Computed values

When Sr2SnSi (Amm2) is calculated with r2SCAN, the density of states at the Fermi level is 0.32 per eV per atom. We ran r2SCAN on EuNi2SiP (I4mm) and found that its density of states at the Fermi level is 0.71 per eV per atom. When Rh2Ge (Fm-3m) is calculated with r2SCAN, the density of states at the Fermi level is 0.59 per eV per atom. When La3YSb2 (Immm) is calculated with r2SCAN+rVV10, the density of states at the Fermi level is 0.86 per eV per atom. We ran r2SCAN on Y3Pd4Zn2 intermetallic (#12) and found that its density of states at the Fermi level is 0.56 per eV per atom. We ran r2SCAN on Pd2AgZn9 intermetallic (#123) and found that its density of states at the Fermi level is 0.28 per eV per atom. When Mg14NiBi intermetallic (#187) is calculated with r2SCAN, the density of states at the Fermi level is 0.41 per eV per atom. We ran r2SCAN+rVV10 on NiVSe4 (nickel vanadium selenide) (#8) and found that its density of states at the Fermi level is 0.39 per eV per atom.